Computed values

When electron carriers in aluminum selenide (Al₂Se₃) [No. 9] is calculated with r2SCAN + spin-orbit coupling, the highest power factor over relaxation time (300 K) is 17 ×10¹⁰ W/(m K² s), the highest power factor over relaxation time (600 K) is 41 ×10¹⁰ W/(m K² s) and the highest power factor over relaxation time (900 K) is 61 ×10¹⁰ W/(m K² s).
We ran r2SCAN + spin-orbit coupling on electron carriers in HgP₂ [No. 33] and found that its highest power factor over relaxation time (300 K) is 15 ×10¹⁰ W/(m K² s), its highest power factor over relaxation time (600 K) is 38 ×10¹⁰ W/(m K² s) and its highest power factor over relaxation time (900 K) is 62 ×10¹⁰ W/(m K² s).